First-principles data

| Formula | Space group | Functional | Result |
|---|---|---|---|
| MnNi2PdPt | P21/m | r2SCAN | principal component of the electric field gradient at the manganese site 2.27 ×10²¹ V/m²; EFG asymmetry (Mn) 0.34; abs(CQ) for Mn 18.1 MHz; highest pure quadrupole resonance frequency of manganese 5.31 MHz; principal component of the electric field gradient at the palladium site 0.44 ×10²¹ V/m² |
| RbTlCdSe2 | C2/m, No. 12 | r²SCAN+rVV10 | principal component of the electric field gradient at the cadmium site -3.70 ×10²¹ V/m²; EFG asymmetry (Cd) 0.86 |
| La3Ag4Sn2Ge2 | Immm, No. 71 | r2SCAN | principal component of the electric field gradient at the silver site -3.73 ×10²¹ V/m²; EFG asymmetry (Ag) 0.29; principal component of the electric field gradient at the tin site -11.7 ×10²¹ V/m²; EFG asymmetry (Sn) 0.83; principal component of the electric field gradient at the germanium site 7.24 ×10²¹ V/m²; EFG asymmetry (Ge) 0.86 |
| Li2AlF5 | Cmcm | r2SCAN | principal component of the electric field gradient at the lithium site -0.071 ×10²¹ V/m²; EFG asymmetry (Li) 0.24; abs(CQ) for Li 0.069 MHz; highest pure quadrupole resonance frequency of lithium 0.035 MHz; principal component of the electric field gradient at the aluminum site 1.52 ×10²¹ V/m²; EFG asymmetry (Al) 0.21 |